Compound, Space group, Case, Theory, Remark, Result
CaHe2ZrF6, Fm-3m, "neutral He vacancy, 40-atom cell, from the pure elements", SevenNet-l3i5 (machine-learned potential), -, formation enthalpy -0.35 eV
ScIn(AsO4)2, I-4m2, -, r2SCAN meta-GGA, signs depend on the cell's orientation, electronic contribution to the electro-optic coefficient r51 -0.32 pm/V; electronic contribution to the electro-optic coefficient r13 -0.37 pm/V
Ba4AuGa, P4/mmm, -, r2SCAN+rVV10, -, reflectivity for light of wavelength 450 nm 44 %; reflectivity for light of wavelength 550 nm 52 %; reflectivity for light of wavelength 633 nm 50 %; reflectivity for light of wavelength 650 nm 51 %
ScTi2Ga4, I4/mmm, -, r2SCAN meta-GGA, -, unsigned quadrupole coupling constant (QCC) of Ti 15.6 MHz; highest NQR transition frequency for Ti 3.34 MHz; electric field gradient (EFG) Vzz at gallium nuclei -7.61 ×10²¹ V/m²; EFG asymmetry parameter η at the Ga site 0.24; unsigned quadrupole coupling constant (QCC) of Ga 31.5 MHz; highest NQR transition frequency for Ga 15.9 MHz
M-type GdTaO4, C2/c, -, r2SCAN meta-GGA, -, energy above the convex hull 0.0 meV/atom; atomisation energy per atom 7.40 eV/atom; mass density 8.81 g/cm3; formation energy with SOC -3.504 eV/atom
TiRuSi, Pnma, -1% uniaxial strain along [010], r2SCAN meta-GGA, -, cell parameter a 6.119 angstrom; unit-cell parameter b 3.938 angstrom; lattice parameter c 7.161 angstrom; mass density 6.814 g/cm3; average nearest-neighbour interatomic distance 2.481 angstrom; minimum first-shell distance around Ru 2.374 angstrom
CuSbS, Pmn21, -, r2SCAN meta-GGA, -, elastic stiffness constant C44 36.8 GPa; elastic stiffness constant C55 25.9 GPa; elastic stiffness constant C66 16.7 GPa
Cu3AsS4, Pmn21, -, r2SCAN meta-GGA, -, energy difference ΔE (non-polar reference minus polar structure) 175 meV/atom